[DFT-r2SCAN] ZnScCrS4 (Imma): vibrational entropy (50 K) = 11.2 J/(mol K), vibrational entropy (100 K) = 46.9 J/(mol K), vibrational entropy (200 K) = 122.5 J/(mol K), vibrational entropy (298 K) = 181.3 J/(mol K), vibrational entropy (600 K) = 296.1 J/(mol K), vibrational entropy (1000 K) = 383.6 J/(mol K)
[DFT-r2SCAN] trigonal YScIrO6 (P-31c, no. 163): vibrational entropy (50 K) = 10.8 J/(mol K), vibrational entropy (100 K) = 41.4 J/(mol K), vibrational entropy (200 K) = 109.8 J/(mol K), vibrational entropy (298 K) = 171.0 J/(mol K), vibrational entropy (600 K) = 305.1 J/(mol K), vibrational entropy (1000 K) = 414.9 J/(mol K)
[r2SCAN+U] monoclinic Ca2NiTeO6 (P21/c, no. 14): vibrational entropy (50 K) = 8 J/(mol K), vibrational entropy (100 K) = 40 J/(mol K), vibrational entropy (200 K) = 119 J/(mol K), vibrational entropy (298 K) = 188 J/(mol K), vibrational entropy (600 K) = 339 J/(mol K), vibrational entropy (1000 K) = 460 J/(mol K)
[DFT-r2SCAN] D022 VNi3: vibrational entropy (50 K) = 3.6 J/(mol K), vibrational entropy (100 K) = 23.6 J/(mol K), vibrational entropy (200 K) = 70.4 J/(mol K), vibrational entropy (298 K) = 104.8 J/(mol K), vibrational entropy (600 K) = 171.6 J/(mol K), vibrational entropy (1000 K) = 221.6 J/(mol K)
[r2SCAN+rVV10] monoclinic AgSn2As3 (Cc, no. 9): vibrational entropy (50 K) = 43.2 J/(mol K), vibrational entropy (100 K) = 99.6 J/(mol K), vibrational entropy (200 K) = 184.2 J/(mol K), vibrational entropy (298 K) = 240.0 J/(mol K), vibrational entropy (600 K) = 342.0 J/(mol K), vibrational entropy (1000 K) = 418.2 J/(mol K)
[DFT-r2SCAN] monoclinic CrOSe (C2/m, no. 12): vibrational entropy (50 K) = 4.8 J/(mol K), vibrational entropy (100 K) = 18.0 J/(mol K), vibrational entropy (200 K) = 46.5 J/(mol K), vibrational entropy (298 K) = 69.9 J/(mol K), vibrational entropy (600 K) = 117.3 J/(mol K), vibrational entropy (1000 K) = 154.5 J/(mol K)
[DFT-r2SCAN] trigonal CaRhTeO6 (P312, no. 149): vibrational entropy (50 K) = 9.0 J/(mol K), vibrational entropy (100 K) = 36.0 J/(mol K), vibrational entropy (200 K) = 99.9 J/(mol K), vibrational entropy (298 K) = 158.4 J/(mol K), vibrational entropy (600 K) = 290.7 J/(mol K), vibrational entropy (1000 K) = 399.6 J/(mol K)
[r2SCAN+rVV10] rock-salt MnTe (Fm-3m): vibrational entropy (50 K) = 14.2 J/(mol K), vibrational entropy (100 K) = 37.8 J/(mol K), vibrational entropy (200 K) = 68.8 J/(mol K), vibrational entropy (298 K) = 88.0 J/(mol K), vibrational entropy (600 K) = 122.4 J/(mol K), vibrational entropy (1000 K) = 147.8 J/(mol K); vs observed: MnTe (P63/mmc): standard entropy 22.4 cal/(mol K) (polycrystal, 298.1 K, heat capacity extrapolated below 54 K, low-temperature calorimetry)
[r2SCAN+rVV10] rhombohedral hafnium diselenide (HfSe2) (R-3m, no. 166): vibrational entropy (50 K) = 15.9 J/(mol K), vibrational entropy (100 K) = 43.8 J/(mol K), vibrational entropy (200 K) = 86.7 J/(mol K), vibrational entropy (298 K) = 114.6 J/(mol K), vibrational entropy (600 K) = 165.6 J/(mol K), vibrational entropy (1000 K) = 203.7 J/(mol K)
[DFT-r2SCAN] cubic Mg3MnNi2 (Fd-3m, no. 227): vibrational entropy (50 K) = 7.8 J/(mol K), vibrational entropy (100 K) = 42.0 J/(mol K), vibrational entropy (200 K) = 114.0 J/(mol K), vibrational entropy (298 K) = 166.8 J/(mol K), vibrational entropy (600 K) = 266.4 J/(mol K), vibrational entropy (1000 K) = 342.0 J/(mol K)
[DFT-r2SCAN] orthorhombic GdY3V4O16 (C222, no. 21): vibrational entropy (50 K) = 26 J/(mol K), vibrational entropy (100 K) = 113 J/(mol K), vibrational entropy (200 K) = 307 J/(mol K), vibrational entropy (298 K) = 468 J/(mol K), vibrational entropy (600 K) = 818 J/(mol K), vibrational entropy (1000 K) = 1104 J/(mol K)
[DFT-r2SCAN] monoclinic Ag3F8 (P21/c, no. 14): vibrational entropy (50 K) = 38 J/(mol K), vibrational entropy (100 K) = 103 J/(mol K), vibrational entropy (200 K) = 219 J/(mol K), vibrational entropy (298 K) = 306 J/(mol K), vibrational entropy (600 K) = 482 J/(mol K), vibrational entropy (1000 K) = 618 J/(mol K)
[r2SCAN+rVV10] monoclinic ZrGeF6 (P2/c, no. 13): vibrational entropy (50 K) = 16.8 J/(mol K), vibrational entropy (100 K) = 54.4 J/(mol K), vibrational entropy (200 K) = 132.8 J/(mol K), vibrational entropy (298 K) = 195.2 J/(mol K), vibrational entropy (600 K) = 322.4 J/(mol K), vibrational entropy (1000 K) = 421.6 J/(mol K)
[r2SCAN+U] rhombohedral MnTi(BO3)2 (R-3, no. 148): vibrational entropy (50 K) = 4 J/(mol K), vibrational entropy (100 K) = 25 J/(mol K), vibrational entropy (200 K) = 83 J/(mol K), vibrational entropy (298 K) = 137 J/(mol K), vibrational entropy (600 K) = 268 J/(mol K), vibrational entropy (1000 K) = 382 J/(mol K)
[DFT-r2SCAN] monoclinic WSb2O6 (P21, no. 4): vibrational entropy (50 K) = 19.8 J/(mol K), vibrational entropy (100 K) = 59.4 J/(mol K), vibrational entropy (200 K) = 136.8 J/(mol K), vibrational entropy (298 K) = 199.8 J/(mol K), vibrational entropy (600 K) = 333.9 J/(mol K), vibrational entropy (1000 K) = 443.7 J/(mol K)
[r2SCAN+rVV10] triclinic C10H20CaN2O8S2 (P-1, no. 2): vibrational entropy (50 K) = 52 J/(mol K), vibrational entropy (100 K) = 150 J/(mol K), vibrational entropy (200 K) = 322 J/(mol K), vibrational entropy (298 K) = 469 J/(mol K), vibrational entropy (600 K) = 843 J/(mol K), vibrational entropy (1000 K) = 1221 J/(mol K)
[r2SCAN+rVV10] YAuSe2 (Pmn21): vibrational entropy (50 K) = 39.2 J/(mol K), vibrational entropy (100 K) = 82.0 J/(mol K), vibrational entropy (200 K) = 141.2 J/(mol K), vibrational entropy (298 K) = 178.8 J/(mol K), vibrational entropy (600 K) = 247.2 J/(mol K), vibrational entropy (1000 K) = 298.0 J/(mol K)
[r2SCAN+rVV10] tetragonal BeCdSn2As4 (I-4, no. 82): vibrational entropy (50 K) = 39.2 J/(mol K), vibrational entropy (100 K) = 101.6 J/(mol K), vibrational entropy (200 K) = 202.4 J/(mol K), vibrational entropy (298 K) = 272.8 J/(mol K), vibrational entropy (600 K) = 405.6 J/(mol K), vibrational entropy (1000 K) = 506.4 J/(mol K)
[r2SCAN+U] monoclinic Ba2Ce(CO3)3F (P21/m, no. 11): vibrational entropy (50 K) = 30 J/(mol K), vibrational entropy (100 K) = 107 J/(mol K), vibrational entropy (200 K) = 242 J/(mol K), vibrational entropy (298 K) = 339 J/(mol K), vibrational entropy (600 K) = 552 J/(mol K), vibrational entropy (1000 K) = 734 J/(mol K)
[DFT-r2SCAN] orthorhombic trimanganese carbide (Mn3C) (Pnma, no. 62): vibrational entropy (50 K) = 4.0 J/(mol K), vibrational entropy (100 K) = 21.2 J/(mol K), vibrational entropy (200 K) = 61.2 J/(mol K), vibrational entropy (298 K) = 92.8 J/(mol K), vibrational entropy (600 K) = 156.8 J/(mol K), vibrational entropy (1000 K) = 206.4 J/(mol K); vs observed: standard entropy 98.74 J/(mol K)
[r2SCAN+U] rhombohedral Ba2NiRuO6 (R-3m, no. 166): vibrational entropy (50 K) = 22 J/(mol K), vibrational entropy (100 K) = 74 J/(mol K), vibrational entropy (200 K) = 171 J/(mol K), vibrational entropy (298 K) = 247 J/(mol K), vibrational entropy (600 K) = 404 J/(mol K), vibrational entropy (1000 K) = 528 J/(mol K)
[DFT-r2SCAN] C40 HfSn2: vibrational entropy (50 K) = 16.2 J/(mol K), vibrational entropy (100 K) = 49.2 J/(mol K), vibrational entropy (200 K) = 94.8 J/(mol K), vibrational entropy (298 K) = 123.3 J/(mol K), vibrational entropy (600 K) = 174.9 J/(mol K), vibrational entropy (1000 K) = 213.0 J/(mol K)
[DFT-r2SCAN] rhombohedral Ca4GeSi (R-3m, no. 166): vibrational entropy (50 K) = 16.8 J/(mol K), vibrational entropy (100 K) = 64.2 J/(mol K), vibrational entropy (200 K) = 145.8 J/(mol K), vibrational entropy (298 K) = 200.4 J/(mol K), vibrational entropy (600 K) = 302.4 J/(mol K), vibrational entropy (1000 K) = 378.0 J/(mol K)
[r2SCAN+rVV10] β-AgI (P63mc): vibrational entropy (50 K) = 34.0 J/(mol K), vibrational entropy (100 K) = 61.0 J/(mol K), vibrational entropy (200 K) = 93.4 J/(mol K), vibrational entropy (298 K) = 112.8 J/(mol K), vibrational entropy (600 K) = 147.4 J/(mol K), vibrational entropy (1000 K) = 172.8 J/(mol K); vs observed: standard entropy 115.5 J/(mol K) (iodargyrite, 298 K)
[DFT-r2SCAN] orthorhombic BaAg2VS4 (I222, no. 23): vibrational entropy (50 K) = 60.0 J/(mol K), vibrational entropy (100 K) = 134.4 J/(mol K), vibrational entropy (200 K) = 240.8 J/(mol K), vibrational entropy (298 K) = 312.0 J/(mol K), vibrational entropy (600 K) = 445.6 J/(mol K), vibrational entropy (1000 K) = 546.4 J/(mol K)
[DFT-r2SCAN] trigonal samarium oxysulfide (Sm2O2S) (P-3m1, no. 164): vibrational entropy (50 K) = 9.0 J/(mol K), vibrational entropy (100 K) = 33.5 J/(mol K), vibrational entropy (200 K) = 84.0 J/(mol K), vibrational entropy (298 K) = 123.5 J/(mol K), vibrational entropy (600 K) = 203.5 J/(mol K), vibrational entropy (1000 K) = 265.5 J/(mol K)
[DFT-r2SCAN] orthorhombic strontium hydroxide (Sr(OH)2) (Pnma, no. 62): vibrational entropy (50 K) = 6.5 J/(mol K), vibrational entropy (100 K) = 24.5 J/(mol K), vibrational entropy (200 K) = 62.0 J/(mol K), vibrational entropy (298 K) = 92.0 J/(mol K), vibrational entropy (600 K) = 156.5 J/(mol K), vibrational entropy (1000 K) = 209.5 J/(mol K)
[DFT-r2SCAN] cubic Bi3Al5O12 (Ia-3d, no. 230): vibrational entropy (50 K) = 32 J/(mol K), vibrational entropy (100 K) = 94 J/(mol K), vibrational entropy (200 K) = 236 J/(mol K), vibrational entropy (298 K) = 364 J/(mol K), vibrational entropy (600 K) = 656 J/(mol K), vibrational entropy (1000 K) = 898 J/(mol K)
[DFT-r2SCAN] ZnGaAlSe4 (I-4): vibrational entropy (50 K) = 29.4 J/(mol K), vibrational entropy (100 K) = 84.7 J/(mol K), vibrational entropy (200 K) = 175.0 J/(mol K), vibrational entropy (298 K) = 237.3 J/(mol K), vibrational entropy (600 K) = 354.2 J/(mol K), vibrational entropy (1000 K) = 442.4 J/(mol K)
[DFT-r2SCAN] tetragonal lanthanum niobate (LaNbO4) (I41/a, no. 88): vibrational entropy (50 K) = 10.8 J/(mol K), vibrational entropy (100 K) = 37.2 J/(mol K), vibrational entropy (200 K) = 90.0 J/(mol K), vibrational entropy (298 K) = 133.2 J/(mol K), vibrational entropy (600 K) = 223.2 J/(mol K), vibrational entropy (1000 K) = 296.4 J/(mol K)
[r2SCAN+U] orthorhombic SrMnO(BO3) (Pnma, no. 62): vibrational entropy (50 K) = 7.7 J/(mol K), vibrational entropy (100 K) = 30.8 J/(mol K), vibrational entropy (200 K) = 80.5 J/(mol K), vibrational entropy (298 K) = 123.2 J/(mol K), vibrational entropy (600 K) = 219.8 J/(mol K), vibrational entropy (1000 K) = 301.7 J/(mol K)
[DFT-r2SCAN] C11b molybdenum digermanide (MoGe2): vibrational entropy (50 K) = 3.9 J/(mol K), vibrational entropy (100 K) = 22.5 J/(mol K), vibrational entropy (200 K) = 60.3 J/(mol K), vibrational entropy (298 K) = 87.3 J/(mol K), vibrational entropy (600 K) = 137.4 J/(mol K), vibrational entropy (1000 K) = 175.2 J/(mol K)